Simulation summary

HSE06+BSE predicts that tetragonal HfTiGe₂O₈ (space group I4̄) (at 4 GPa) has a binding energy of the lowest direct exciton of 0.632 eV, an energy of the lowest bright exciton of 3.756 eV and a refractive index at 589 nm with excitons of 2.307.
r2SCAN predicts that tetragonal intermetallic La₂Ni₃PtGa₄ (space group P4̄m2) has a states at Fermi level with spin-orbit coupling of 0.67 per eV per atom.
r2SCAN+rVV10 predicts that tetragonal KAlSiS₄ (space group I4̄) (for T = 300 K) has a frequency below which heat is carried (50%) of 66 cm-1 and a frequency below which heat is carried (90%) of 324 cm-1.
DD-RSH-CAM predicts that a Li_Mg center in cubic ordered Mg₀.₁₂₅Zn₀.₈₇₅Se (space group F4̄3m) (remark: further charges may be stable) has a transition level above valence band (+1/-1) of 0.38 eV and a transition level below conduction band (+1/-1) of 2.78 eV.
vdW-DF3-opt1 predicts that tetragonal tin selenide SnSe₃ (space group P4/mmm) (remark: doubtful) has a lowest optical phonon at the zone centre (negative if imaginary) of 53.96 cm⁻¹.
r2SCAN+rVV10 gives monoclinic Sc₃Te₂S₂ (space group C2/m) a volume of 23 Å³ per atom.
r2SCAN predicts that orthorhombic zirconium aluminum carbide Zr₆AlC₄ (space group Cmcm) has a nearest neighbours (Zr–C) of 2.24 Å and a nearest neighbours (Zr–Al) of 2.77 Å.
r2SCAN+rVV10 predicts that monoclinic cesium silver uranium telluride Cs₂Ag₂UTe₄ (space group C2/m) has an electron mass (along a) of 1.6 m_e, an electron mass (along b) of 3.9 m_e and an electron mass (normal to the ab plane) of 11 m_e.
r2SCAN gives tetragonal Mg₂Ta₂FeCoIr₂ (space group P4̄m2) a resistivity times mean free path along worst axis of 20.0 ×10⁻¹⁶ Ω m² and a spin polarisation of current of 14 %.
r2SCAN gives Mg3HgSe4 (space group Cmmm) a lowest optical phonon at the zone centre (negative if imaginary) of -66.90 cm⁻¹.
r2SCAN shifted to the HSE06 gap predicts that monoclinic MgGa₂TeS₆ (space group C2/c) has a calculated onset above band gap of 0.10 eV, an onset of direct absorption at 10 per μm of 2.72 eV, a direct absorption at 589 nm of 0.00 per μm and an efficiency of an ideal solar cell 0.5 μm thick by direct absorption of 14.0 %.
r2SCAN+U+rVV10 gives monoclinic nickel cobalt chloride Ni₂CoCl₆ (space group C2/m) a layer net moment of 7 μB per formula unit, a layer thickness between outermost nuclei of 2.67 Å, a layer strain when freed of 0.0 %, a layer spacing in the crystal of 5.73 Å and a shortest contact between layers of 3.64 Å.